KAg2Be2F7 (No. 155) was studied in r2SCAN meta-GGA, where its energy above hull equals 56 meV/atom, its cohesive energy equals 4.32 eV/atom and its density equals 3.99 g/cm³.
Pb2LuAl3O8 (Pn-3m) was studied in r2SCAN meta-GGA, where its energy above hull equals 54 meV/atom, its cohesive energy equals 5.89 eV/atom, its density equals 6.38 g/cm³ and its formation energy with spin-orbit coupling equals -2.742 eV/atom.
Within r2SCAN meta-GGA, Cu5Zn7In (No. 44) is found to have a states at the Fermi level per eV per atom of its element (Cu 3d) of 0.043, a states at the Fermi level per eV per atom of its element (Zn 3d) of 0.004, a states at the Fermi level per eV per atom of its element (In 5s) of 0.091 and a states at the Fermi level per eV per atom of its element (In 5p) of 0.19.
Li on Mg's site in Mg2Si2AsP3 (C2) (in the growth that favours it most) was studied in r2SCAN with HSE06 band edges, where its formation energy with Fermi level at valence band top (charge +1) equals 2.03 eV, its formation energy with Fermi level at valence band top (charge 0) equals 1.48 eV and its formation energy with Fermi level at valence band top (charge -1) equals 1.64 eV.
Ba2ScInS5 (No. 36) (at 300 K) was studied in r2SCAN+rVV10, where its median free path (heat carriers) equals 33 nm, its median speed (heat carriers) equals 2.2 km/s and its median lifetime (heat carriers) equals 12 ps.
Within r2SCAN meta-GGA, Dy11Mn12C18 (I-43m) (remark: 4f levels left out) is found to have a theoretical band gap of 0.0 eV.
Within r2SCAN meta-GGA, LaYCu2Ge2 (No. 164) is found to have a bulk modulus of 90 GPa.
Within DFT-LDA, AgRhCuSi (No. 216) is found to have a density of states within about 0.2 eV of the Fermi level of 0.450 states/eV per atom and a mean Fermi velocity of 7.278 10⁵ m/s.
Within r2SCAN meta-GGA, Hf3Ti3OsBi2 (No. 189) is found to have a volume of 20 Å³ per atom.
YHfCu2Ga2 (No. 187) was studied in r2SCAN meta-GGA, where its states at Fermi level with spin-orbit coupling equals 0.44 per eV per atom.
Within r2SCAN meta-GGA, La2YbSnO6 (No. 148) is found to have an energy above hull of 109 meV/atom, a cohesive energy of 6.09 eV/atom, a density of 7.60 g/cm³ and a formation energy with spin-orbit coupling of -3.067 eV/atom.
Within r2SCAN and r2SCAN+rVV10, CdCON2H4Cl2 (No. 2) is found to have a static permittivity of 6.
FeCr2SeS3 (No. 8) was studied in r2SCAN+U and HSE06, where its highest polar longitudinal frequency equals 382 cm-1.
Sb_S in Na2CoS2 (No. 72) (1 in 12) was studied in PBEsol+DMFT, where its largest lasting moment of a d shell in the paramagnet equals 1.817 μB and its largest instantaneous moment of a d shell equals 2.049 μB.
CeNH (No. 216) was studied in r2SCAN + spin-orbit coupling, where its valence spin splitting equals 190 meV and its conduction spin splitting equals 4 meV.
Sc4SiTe3 (No. 13) was studied in r2SCAN+rVV10, where its volume equals 24 Å³ per atom.
Within r2SCAN meta-GGA, In3Ga5O12 (No. 230) is found to have a binding energy of a hydrogen-like donor of 18.4 meV, an orbital radius of a hydrogen-like donor of 27.6 Å and a static permittivity that screens a point charge of 14.2.
Within HSE06 hybrid DFT, a (100)-oriented surface of Sr2InAlS5 (No. 36) (top layer Sr2InAlS5, then Sr2InAlS5, from the bulk band edges) is found to have a surface ionization energy of 5.9 eV.
A (100)-oriented surface of K2PtSb2 (No. 63) (13.8 Å film) was studied in mBEEF (remark: doubtful: it includes the strain energy of another functional's geometry), where its surface energy equals 0.2 J/m².
Within r2SCAN+rVV10, RbNpSe2 (R-3m) is found to have a theoretical band gap of 0.7 eV.
Pb3Lu2O6 (No. 167) was studied in r2SCAN meta-GGA, where its density equals 9.71 g/cm³, its energy above competing phases equals 182 meV/atom and its cohesive energy equals 5.36 eV/atom.
Within r2SCAN meta-GGA, LaYIrO6 (P-31c) is found to have a Curie Weiss temperature of -159 K.
Within HSE06 hybrid DFT, neutral B_Al in Ga3Al2B3P8 (No. 16) (32-atom cell, from the pure elements) (remark: doubtful: it includes the strain energy of another functional's geometry) is found to have a defect formation energy of 1.0 eV.
KB3N2H12 (Cmcm) was studied in r2SCAN meta-GGA (remark: has imaginary modes; without LO-TO splitting), where its top optical phonon equals 3477 cm⁻¹.